DFT results

According to r²SCAN, AgRbS3 (No. 15) has a cell volume of 544.8 Å³, a number of atoms in the cell of 20 and a volume per atom of 27.24 Å³.

According to r²SCAN+D3(BJ), V2TiHfSi8 (No. 8) has a volume of the unit cell of 329.1 Å³ and a number of formula units Z of 2.

At the rVV10 level, IrPS3Se (No. 12) shows a volume of the conventional unit cell (24 atoms) of 512.6 Å³.

According to r²SCAN, Au2MgSiSe4 (No. 31) has a unit cell volume of 401.6 Å³, a number of atoms in the cell of 16 and a volume per atom of 25.10 Å³.

According to r²SCAN, GaPd2U (No. 62) has a unit cell volume of 301.0 Å³ and a number of atoms in the cell of 16.

According to r²SCAN, Pd2Fe (No. 139) has a conventional cell volume (6 atoms) of 84.96 Å³ and a volume per atom of 14.16 Å³.

According to GGA-PBE, PbHF (No. 216) has a volume of the unit cell of 207.1 Å³ and a number of atoms in the cell of 12.

At the r²SCAN level, Ba2GeO4 (dibarium germanate) (No. 62) shows a cell volume V of 474.5 Å³ and a number of formula units Z of 4.

According to RPBE, CoPdFeMn (No. 99) has a unit cell volume (4 atoms) of 54.52 Å³.

At the r²SCAN level, Pt3Au7 (C2/m) shows a unit cell volume (Z = 2) of 335.6 Å³.

At the r²SCAN+U level, SrV4O9 (P4/n) shows a unit cell volume of 371.8 Å³ and a number of atoms in the cell of 28.

According to SevenNet-l3i5 (machine-learned potential), Cr4Ta5 (No. 139) has a cell volume (Z = 2) of 276.7 Å³ and a volume per atom of 15.37 Å³.

At the GGA-PBEsol level, NaPb (Pm-3m) shows a volume of the conventional unit cell (2 atoms) of 54.14 Å³.

At the r²SCAN level, W3Nb (No. 225) shows a volume of the conventional unit cell of 261.0 Å³ and a number of formula units Z of 4.

According to rVV10, CrSnInCl6 (No. 143) has a unit cell volume (Z = 1) of 228.0 Å³.

According to r²SCAN, NbScO3 (No. 29) has a cell volume (20 atoms) of 229.0 Å³ and a volume per atom of 11.45 Å³.

According to SevenNet-l3i5 (machine-learned potential), TaBaNO2 (No. 99) has a unit cell volume (5 atoms) of 72.34 Å³.

At the r²SCAN+rVV10 level, AgNaTe6 (No. 221) shows a unit cell volume of 232.6 Å³, a number of atoms in the cell of 8 and a volume per atom of 29.08 Å³.

According to GGA-PBEsol, Sn2In2Ag3 (No. 107) has a cell volume of 300.5 Å³, a number of formula units Z of 2 and a volume per atom of 21.46 Å³.

At the PBE+U level, Na4AuFeO5 (Cmcm) shows a unit cell volume of 603.7 Å³, a number of formula units Z of 4 and a volume per atom of 13.72 Å³.

According to GGA-PBEsol, Ni3Sb2Te2 (Cm) has a conventional cell volume (14 atoms) of 268.7 Å³.

According to PET-OMat-S (machine-learned potential), GaHg2CuSe4 (No. 82) has a unit cell volume of 421.7 Å³, a number of atoms in the cell of 16 and a volume per atom of 26.36 Å³.

At the r²SCAN+D4 level, C12N8S2 (No. 63) shows a cell volume (Z = 4) of 1287 Å³ and a volume per atom of 14.62 Å³.

According to r²SCAN, Ga3Fe4Ag5Se12 (No. 82) has a unit cell volume (48 atoms) of 1165 Å³.

According to PET-OMat-S (machine-learned potential), Zr4C3N (No. 166) has a volume of the unit cell (hexagonal axes, 24 atoms) of 308.4 Å³ and a volume per atom of 12.85 Å³.

At the MACE-MPA-0 (machine-learned potential) level, Al3N2As (No. 44) shows a volume of the conventional unit cell (12 atoms) of 163.8 Å³.

According to rev-vdW-DF2, Cd3Sn5O8 (No. 99) has a volume of the conventional unit cell (16 atoms) of 294.9 Å³.

At the HSE level, AlAsS4 (No. 82) shows a unit cell volume (Z = 2) of 296.0 Å³.

At the GGA-PBE level, SnLi7 (No. 166) shows a unit cell volume (hexagonal axes, Z = 6) of 894.7 Å³.

At the r²SCAN level, Au6Pd (No. 123) shows a conventional cell volume (Z = 1) of 129.4 Å³ and a volume per atom of 18.49 Å³.

At the rVV10 level, PdHfTe4 (No. 10) shows a volume of the unit cell of 175.5 Å³, a number of formula units Z of 1 and a volume per atom of 29.26 Å³.

According to rVV10, V2ZrTe6 (No. 12) has a volume of the conventional unit cell (Z = 2) of 507.3 Å³ and a volume per atom of 28.18 Å³.